Computed values

Task: estimate the optB88-vdW result for Hf3SnO8 (space group I-42m) (+3.6% biaxial strain in the (001) plane, other dimensions held).
Answer: calculated direct gap E_g,dir 3.257 eV

Task: estimate the PET-OMat-S (machine-learned potential) result for Mn5Fe (space group Cmmm).
Answer: bulk modulus K 154 GPa

Q: What does HSE06 with spin–orbit coupling give for holes in SrZn2WN4 (space group I-42m)?
A: The absolute Seebeck coefficient S(T = 900 K) at doping level N = 1e+18 cm⁻³ is 817 μV/K, the absolute Seebeck coefficient S(T = 900 K) at doping level N = 1e+19 cm⁻³ is 618 μV/K, the absolute Seebeck coefficient S(T = 900 K) at doping level N = 1e+20 cm⁻³ is 422 μV/K and the absolute Seebeck coefficient S(T = 900 K) at doping level N = 1e+21 cm⁻³ is 239 μV/K.

Q: What does DFT-PBEsol give for Ni4Cu5Sn3 (space group P3m1, No. 156)?
A: The near-Fermi-level density of states (DOS, window half-width ≈ 0.4 eV) is 0.466 states/eV per atom.

Task: estimate the PET-OMat-S (machine-learned potential) result for Sn3CdSSe3 (space group R3m).
Answer: volume 26 Å3/atom

Task: estimate the DFT-PBEsol result for NiCu3Ag2 (space group P-3m1) (+2% uniaxial strain along [0001], other dimensions held) (remark: without LO-TO splitting).
Answer: ω_max(Γ) 258 cm^-1

Q: What does DFT (r2SCAN) give for CaYRu2Si4 (space group Pm)?
A: The single-crystal elastic constant C46 is -7.2 GPa.

Task: estimate the DFT (r2SCAN) result for Sc4SnAsTe2 (space group P2/m).
Answer: Te 5p orbital occupancy per atom 4.7 and occupied Te 5p band centre relative to E_F -4.05 eV

Q: What does DFT (r2SCAN) give for YRh6In5 (space group Cmmm, No. 65)?
A: The mean Y Bader volume is 13.1 Å^3, the mean Rh Bader volume is 18.8 Å^3 and the mean In Bader volume is 15.5 Å^3.

Task: estimate the r2SCAN+U result for Sr4CrTa3O12 (space group Im-3m, No. 229).
Answer: magnetization 0.046 T and spin polarisation P(E_F) -91 %

Q: What does DFT (r2SCAN) give for Th2RuB10 (space group Pbam)?
A: The volume is 11 Å3/atom.

Task: estimate the r2SCAN+rVV10 result for PbBi4Te7 (space group P-3m1).
Answer: high-frequency edge of the phonon DOS 145 cm^-1, ⟨ω_ph⟩ 81 cm^-1, Debye temperature from the mean phonon frequency 155 K, largest gap in the phonon spectrum 0 cm^-1, ZPE 15.0 meV per atom and constant-volume specific heat capacity at 298 K 0.152 kJ/(kg K)

Q: What does DFT (r2SCAN) give for Sr2Pd2Zn3 (space group C2/m, No. 12)?
A: The bulk modulus K is 58 GPa.

Task: estimate the DFT (r2SCAN) result for V4GeC2Sb (space group P-6m2, No. 187).
Answer: formation enthalpy -0.4 eV/atom

Task: estimate the DFT (r2SCAN) result for Hf2TlC MAX phase.
Answer: single-crystal elastic constant C11 292 GPa, single-crystal elastic constant C12 72.6 GPa, single-crystal elastic constant C13 65.9 GPa, single-crystal elastic constant C33 253 GPa and single-crystal elastic constant C44 75.7 GPa

Task: estimate the MACE-MPA-0+D3(BJ) (machine-learned potential) result for CdZn4Se4Te (space group Imm2, No. 44) (remark: without LO-TO splitting).
Answer: ω_max(Γ) 231 cm^-1

Q: What does DFT (r2SCAN) give for CuGaSeTe (space group I212121, No. 24) ((100) in-plane biaxial strain of +2.4%, no out-of-plane cell relaxation)?
A: The lowest zone-center optical phonon frequency (negative if imaginary) is 62.17 cm^-1.

Q: What does HSE06 with spin–orbit coupling give for In2GeS4 (space group C2/m, No. 12)?
A: The intrinsic thermopower at 600 K with a scattering rate proportional to the density of states is -570 μV/K and the intrinsic thermopower at 900 K with a scattering rate proportional to the density of states is -354 μV/K.

Q: What does DFT (LDA) give for NbTe3 (space group Cmcm, No. 63)?
A: The near-Fermi-level density of states (DOS, window half-width ≈ 0.2 eV) is 0.418 states/eV per atom.

Q: What does DFT (r2SCAN) give for La6RhO12 (space group R-3, No. 148) (remark: without LO-TO splitting)?
A: The ω_max(Γ) is 613 cm^-1.

Task: estimate the DFT (r2SCAN) result for half-Heusler ScNiSb.
Answer: mean static relative permittivity ε_s 20.7, mean energy ⟨ħω⟩ of the polar phonon modes 31 meV and mean phonon energy 23 meV

Q: What does DFT-PBEsol give for CaNbSbO6 (space group Cm, No. 8)?
A: The lowest zone-center optical phonon frequency (negative if imaginary) is 129.5 cm^-1, the average high-frequency dielectric constant is 4.111 and the static refractive index n(0) averaged over directions is 2.027.

Task: estimate the r2SCAN+rVV10 result for C6H15BaO13P3 (space group P-1, No. 2).
Answer: single-crystal elastic constant C44 12.0 GPa, single-crystal elastic constant C55 10.6 GPa, single-crystal elastic constant C66 13.5 GPa, single-crystal elastic constant C14 0.1 GPa, single-crystal elastic constant C15 -2.4 GPa and single-crystal elastic constant C16 0.2 GPa

Q: What does r2SCAN with spin–orbit coupling give for V4AuC2Sb (space group P-6m2, No. 187)?
A: The spin magnetization μ₀M is 0.05 T.